V5Al8 in Cm, No. 8; DFT-r2SCAN; N(EF) 0.42 per eV per atom
CaCu2Zn3 in P6/mmm, No. 191; DFT-r2SCAN; N(EF) 0.39 per eV per atom
Ta4CuB in P4/mcc; DFT-r2SCAN; N(EF) 0.53 per eV per atom
Ni2IrPt2 in R-3m, No. 166; DFT-r2SCAN; N(EF) 1.29 per eV per atom
TaFeNi2 in P4/mmm, No. 123; DFT-r2SCAN; N(EF) 0.46 per eV per atom
LaMg3Ag4 in R-3m, No. 166; DFT-r2SCAN; N(EF) 0.62 per eV per atom
MnRh3Ge2 in P63/mmc; DFT-r2SCAN; N(EF) 0.42 per eV per atom
LaRuCu in Imma, No. 74; DFT-r2SCAN; N(EF) 0.70 per eV per atom